monoclinic NbYCa2O6 (space group P2_1/c); r2SCAN; frequency of the strongest IR mode 350 cm⁻¹; intensity of the strongest infrared line 1468 km/mol; total infrared absorption intensity 12334 km/mol; highest polar longitudinal optical phonon frequency 726 cm⁻¹
trigonal Ti2HfS6 (space group P-31m); r2SCAN+rVV10 and r2SCAN; frequency of the strongest IR mode 121 cm⁻¹; intensity of the strongest infrared line 7376 km/mol; total infrared absorption intensity 10816 km/mol; highest polar longitudinal optical phonon frequency 377 cm⁻¹
orthorhombic rubidium ruthenate (space group Pnma); r2SCAN and HSE06; frequency of the strongest IR mode 791 cm⁻¹; intensity of the strongest infrared line 607 km/mol; total infrared absorption intensity 2354 km/mol; highest polar longitudinal optical phonon frequency 859 cm⁻¹
monoclinic gadolinium titanate (space group C2/m); r2SCAN and HSE06; frequency of the strongest IR mode 626 cm⁻¹; intensity of the strongest infrared line 3694 km/mol; total infrared absorption intensity 13744 km/mol; highest polar longitudinal optical phonon frequency 933 cm⁻¹
triclinic C18H16N14O2Zn (space group P-1); r2SCAN+rVV10 and r2SCAN; frequency of the strongest IR mode 3242 cm⁻¹; intensity of the strongest infrared line 5273 km/mol; total infrared absorption intensity 15551 km/mol; highest polar longitudinal optical phonon frequency 3382 cm⁻¹
orthorhombic FeMgGeO4 (space group Imma); r2SCAN+U and HSE06; frequency of the strongest IR mode 348 cm⁻¹; intensity of the strongest infrared line 753 km/mol; total infrared absorption intensity 4269 km/mol; highest polar longitudinal optical phonon frequency 789 cm⁻¹
orthorhombic cesium fluoroborate (space group Pnma); r2SCAN; frequency of the strongest IR mode 1018 cm⁻¹; intensity of the strongest infrared line 635 km/mol; total infrared absorption intensity 2034 km/mol; highest polar longitudinal optical phonon frequency 1154 cm⁻¹
rhombohedral VKCs2F6 (space group R-3m); r2SCAN+U and HSE06; frequency of the strongest IR mode 488 cm⁻¹; intensity of the strongest infrared line 1023 km/mol; total infrared absorption intensity 2168 km/mol; highest polar longitudinal optical phonon frequency 554 cm⁻¹